Ba2AgCu (space group R3m), -2% biaxial strain in the (11-20) plane
functional: r²SCAN
strain normal to the (11-20) plane: 1.349 %

sinoite (Si2N2O), (O_N–N_O) defect complex
functional: HSE
net spin moment (charge +1): 1 μB
net spin moment (charge 0): 0 μB
net spin moment (charge -2): 0 μB